According to DFT-PBEsol, Al3AsBi3In [R3m, #160] has a V/N of 30.9 Å3/atom.
At the DFT (r2SCAN) level, Tl4Mg3SnF12 [Im-3m] shows an electric field gradient Vzz at Sn of 0.00 ×10²¹ V/m².
At the DFT (r2SCAN) level, lead(II) tellurate (PbTeO4) [C2/c, #15] shows a DOS effective mass md* of the conduction band of 2.1 m0, an effective density of states in the conduction band at room temperature of 7.6e+19 cm⁻³, an energy of the next conduction band above the lowest one of 1.77 eV, a hole mass of 2.7 m0, a valence-band density-of-states effective mass of 5.3 m0 and a hole effective density of states (Nv) at room temperature of 3.1e+20 cm⁻³.
At the DFT (r2SCAN) level, intermetallic LuAl [Pm-3m, #221] shows a mass density of 7.88 g/cm3, an energy relative to the most stable decomposition products of 30 meV atom⁻¹, an energy of cohesion of 4.38 eV per atom and a DOS at EF of 0.37 per eV per atom.